According to r²SCAN+rVV10, KBaNbS$_{4}$ (space group No. 62) has an enthalpy of formation of -1.68 eV/atom. At the r²SCAN level, Co$_{0.6}$Fe$_{0.19}$B$_{0.16}$Si$_{0.05}$ metallic glass (remark: a learned potential made the glass; this method failed its lab check) shows a lattice thermal conductivity at room temperature of 0.94 W/(m K). At the r²SCAN level, MgZrZn$_{3}$ (space group No. 63) shows a L* (CIELAB colour) of 81, a CIELAB a* (+ red, − green) of 0.00, a CIELAB b* of -1 and a chroma (C*$_{ab}$) of 1. At the r²SCAN+rVV10 level, Li2BaSnTe4 (space group I-42m) shows a bulk modulus B of 28 GPa.